Crystal; Space group; System; Method; Remark; Result
SiN2; Pa-3; carbon-on-nitrogen substitution (C_N); r2SCAN with HSE06 band edges; -; "(−/0) acceptor level above the valence band 1.32 eV; (−/0) acceptor level below the conduction band 5.42 eV"
As2O5; P2_12_12_1; missing oxygen atom (v_O), 4a (0.1, 0.32, 0.54); DD-RSH-CAM; -; "(2−/−) double acceptor level above the valence band 4.94 eV; (2−/−) double acceptor level below the conduction band 0.97 eV"
Zn2SnSiN4; Pmn21; Al on Zn's site; r2SCAN with HSE06 band edges; -; "(0/+) donor level above the valence band 2.52 eV; (0/+) donor level below the conduction band 0.03 eV"
Ga2GeO5; Cmcm; interstitial Ge; r2SCAN with HSE06 band edges; further charges may be stable; "(+/2+) double donor level above the valence band 4.48 eV; (+/2+) double donor level below the conduction band 0.07 eV; (0/+) donor level above the valence band 4.53 eV; (0/+) donor level below the conduction band 0.02 eV"
SrZnAsF; P4/nmm; lanthanum-on-strontium substitution (La_Sr); HSE06; further charges may be stable; "(0/+) donor level above the valence band 1.49 eV; (0/+) donor level below the conduction band 0.01 eV"
ordered Hf0.5Zr0.5O2; Pc; tantalum-on-hafnium substitution (Ta_Hf), atomically ordered alloy; HSE06; -; "(0/+) donor level above the valence band 4.64 eV; (0/+) donor level below the conduction band 0.94 eV; (−/0) acceptor level above the valence band 5.07 eV; (−/0) acceptor level below the conduction band 0.51 eV"
Ba3CdTa2O9; P-3m1; barium on the cadmium site (Ba_Cd); HSE06; -; "(0/2+) transition level above the valence band 1.28 eV; (0/2+) transition level below the conduction band 3.81 eV"
Rb2Pt3S4; Fmmm; missing sulfur atom (v_S); DD-RSH-CAM; -; "(0/+) donor level above the valence band 0.42 eV; (0/+) donor level below the conduction band 2.61 eV; (−/0) acceptor level above the valence band 2.63 eV; (−/0) acceptor level below the conduction band 0.40 eV"
theta-Al2O3; C2/m; Hf on Al's site next to N on O's site; PBE0; the host may rearrange around Hf_Al–N_O(+3); (2+/3+) triple donor level above the valence band 0.46 eV
CuAu-ordered Ga2AsP; P-4m2; interstitial H; r2SCAN with HSE06 band edges; -; "(−/+) transition level above the valence band 1.04 eV; (−/+) transition level below the conduction band 0.86 eV"
ordered Ga1.5Al0.5O3; P-1; magnesium-on-aluminum substitution (Mg_Al); HSE06; further charges may be stable; "(−/0) acceptor level above the valence band 0.71 eV; (−/0) acceptor level below the conduction band 3.92 eV"
Sr2GaTaO6; I4/m; Mg on Ga's site; r2SCAN with HSE06 band edges; -; "(−/0) acceptor level above the valence band 0.56 eV; (−/0) acceptor level below the conduction band 5.10 eV"
CsSmSiS4; P2_12_12_1; fluorine-on-sulfur substitution (F_S), 4a (0.05, 0.51, 0.09); r2SCAN+rVV10 with HSE06 band edges; 4f levels left out; "(−/+) transition level above the valence band 2.84 eV; (−/+) transition level below the conduction band 0.98 eV"
Cd4Te3S; Pmm2; F on S's site; HSE06; further charges may be stable; "(−/+) transition level above the valence band 1.25 eV; (−/+) transition level below the conduction band 0.10 eV"
1T-ZrSe2; P-3m1; bromine-on-selenium substitution (Br_Se); HSE06; further charges may be stable; "(0/+) donor level above the valence band 0.96 eV; (0/+) donor level below the conduction band 0.00 eV"
ordered Mg0.75Zn0.25Te; P-43m; hydrogen interstitial (H_i); r2SCAN+rVV10 with HSE06 band edges; -; "(−/+) transition level above the valence band 1.30 eV; (−/+) transition level below the conduction band 1.52 eV"